First-principles data

According to optB88-vdW, Heusler SnMnRh2 (space group Fm-3m) has a ΔE_f of -0.39 eV atom⁻¹.
According to HSEsol, Bi8Ca8AgK7Cl48 (space group P-3) has a ΔE_f of -1.78 eV atom⁻¹.